Computed values

| Compound | Symmetry | Theory | Net magnetic moment [μB/formula unit] |
|---|---|---|---|
| Ba2ScPaO6 | Fm-3m | r2SCAN | 0.00 |
| PdPt₄S₅ (palladium platinum sulfide) | P4₂/mmc | r2SCAN | 0.00 |
| Sr₂BiAmO₆ (strontium bismuth americium oxide) | P2₁/c | r2SCAN | 0.00 |
| BaRhPF | P4/nmm | r2SCAN | 0.37 |